DFT results

## CuAu-ordered copper indium sulfide
WC results
cell volume V: 84.45 Å³
number of atoms in the cell: 4

## MnAl2O4 spinel in Fd-3m
HSE results
unit cell volume: 549.9 Å³
number of atoms in the cell: 56
volume per atom: 9.820 Å³

## Sc2Se2O6ClF in Pm
r²SCAN results
volume of the unit cell (12 atoms): 200.8 Å³
volume per atom: 16.73 Å³

## Zn3Al in R-3m
r²SCAN results
conventional cell volume (hexagonal axes): 354.7 Å³
number of formula units Z: 6

## Al2OSc6 in Fm-3m, cubic
HSE results
unit cell volume: 689.9 Å³
number of formula units Z: 4

## SbVCl4I4 in Pmmm
PBE+D3(BJ) results
volume of the unit cell: 302.2 Å³
number of atoms in the cell: 10

## BiS3Sc in P21/m, monoclinic
r²SCAN+rVV10 results
unit-cell volume (10 atoms): 243.6 Å³

## Mg5Zn in P-62m, hexagonal
vdW-DF3-opt1 results
unit cell volume (Z = 1): 122.6 Å³
volume per atom: 20.43 Å³

## Ge2P3SbZn2 in C2, monoclinic
PET-OMat-S+D3(BJ) (machine-learned potential) results
volume of the unit cell: 345.9 Å³
number of formula units Z: 2
volume per atom: 21.62 Å³

## LiTe2Ti in P-3m1, trigonal
r²SCAN+rVV10 results
cell volume V (Z = 1): 94.24 Å³

## BiSe (bismuth monoselenide) in Fm-3m, cubic
PET-OMat-S (machine-learned potential) results
unit cell volume: 232.0 Å³
number of formula units Z: 4

## Al5TiZn2 in C2/m, monoclinic
GGA-PBEsol results
cell volume V: 251.0 Å³
number of formula units Z: 2

## Hf2ZrTi2N5 in Imm2
r²SCAN results
unit cell volume: 218.5 Å³
number of formula units Z: 2

## B2 MnRh
MACE-MPA-0 (machine-learned potential) results
volume of the unit cell: 28.30 Å³
number of atoms in the cell: 2

## SmTlSe2 in R-3m
GGA-PBEsol results
unit cell volume (hexagonal axes, Z = 3): 345.4 Å³
volume per atom: 28.78 Å³

## AlCuRu2 in P4mm, tetragonal
MS-B86bl results
unit cell volume: 52.08 Å³
number of formula units Z: 1

## As2Pb2Sr in P-3m1, trigonal
GGA-PBEsol results
volume of the unit cell (5 atoms): 149.6 Å³

## α-cadmium indium selenide
GGA-PBEsol results
volume of the unit cell: 198.0 Å³
number of atoms in the cell: 7

## Se3TeTi2 in P3m1, trigonal
rev-vdW-DF2 results
volume of the unit cell: 139.8 Å³
number of formula units Z: 1
volume per atom: 23.31 Å³

## chalcopyrite copper aluminum disulfide
PET-MAD-S 1.6 (machine-learned potential) results
unit cell volume (Z = 4): 293.8 Å³

## Cr2GeO5 in P21/c, monoclinic
r²SCAN+U results
unit cell volume (Z = 8): 675.2 Å³
volume per atom: 10.55 Å³

## Ge2Pt7Si2 in P3m1, trigonal
DFT-LDA results
conventional cell volume: 172.8 Å³
number of formula units Z: 1

## Mo2N4Ru2TiV3 in C2, monoclinic
PET-MAD-S 1.6 (machine-learned potential) results
cell volume: 267.8 Å³
number of atoms in the cell: 24

## Be2InSi2N5 in P21
r²SCAN results
cell volume: 190.4 Å³
number of formula units Z: 2